## K₂CsAt₃ [P3̄m1, #164]
r²SCAN+rVV10 shifted to the HSE06 gap results
refractive index at 589 nm (across c): 1.86
refractive index at 589 nm (along c): 1.87

## InScO₃ [R3̄, #148]
r²SCAN with HSE06 band edges results
p type limit above valence band: 0.93 eV
n type limit below conduction band: 0.35 eV